* FeMn (P6̄m2): MEAM (force field) volume of the unit cell (2 atoms) 24.08 Å³, volume per atom 12.04 Å³
* Al8Si (I4/mmm): PET-OMat-S (machine-learned potential) unit cell volume (Z = 2) 290.3 Å³
* LiMg₃Rh₄Zn₄ (Cm): r²SCAN conventional cell volume 341.2 Å³, number of atoms in the cell 24, volume per atom 14.22 Å³
* IrPt₂Si₃Ti₃ (P3m1): MACE-MPA-0 (machine-learned potential) cell volume (9 atoms) 155.3 Å³, volume per atom 17.25 Å³